Computed values

- Hf6N5 in C2/m, dilute Ni solute: DFT (r2SCAN) solution energy of Ni 1.11 eV, E_sol(Ni) at the solubility limit 1.93 eV, ΔV_rel(Ni) 11.2 Å3